Calculated properties

KNbS6 in Cc
functional: DFT-r2SCAN
Vzz at the K nucleus: 1.10 ×10²¹ V/m²
potassium electric field gradient (EFG) asymmetry parameter: 0.60
absolute value of the nuclear quadrupole coupling constant of potassium: 1.60 MHz
maximum potassium nuclear quadrupole resonance (NQR) frequency: 0.848 MHz
Vzz at the Nb nucleus: 3.38 ×10²¹ V/m²
niobium electric field gradient (EFG) asymmetry parameter: 0.69

CeCr6S8 in R-3
functional: DFT-r2SCAN
formation enthalpy: -1.14 eV per atom